Computed values

According to DFT-r2SCAN, Na6CeO5 (I4mm, tetragonal) (remark: without LO-TO splitting) has a top optical phonon of 595 cm-1.
According to DFT-r2SCAN, yttrium orthoaluminate (YAlO3) (Pnma, orthorhombic) (-1.6% (001) biaxial strain) (remark: without LO-TO splitting) has a top optical phonon of 767 cm-1.